Simulation summary

K2NbI4Br2 (C2/m); r2SCAN+rVV10 shifted to the HSE06 gap; refractive index at 589 nm (along b): 2.29; refractive index at 589 nm (at 14° from c): 2.37; refractive index at 589 nm (at 56° from a): 2.56
AlSiTe3 (P-31m), at 300 K; r2SCAN+rVV10; lattice thermal conductivity (a): 6.5 W/(m K); lattice thermal conductivity (b): 6.5 W/(m K); lattice thermal conductivity (c): 1.1 W/(m K)
hexagonal Hf5Al3N(10-10) on top of bcc Mo(110); r2SCAN+rVV10; work of separation: 4.75 J/m²; shortest distance across: 2.49 Å; contact potential: -0.0640 eV
Ca3Au2In9 (Immm); r2SCAN; permittivity at 633 nm (ε1): -8.8; permittivity at 633 nm (ε2): 27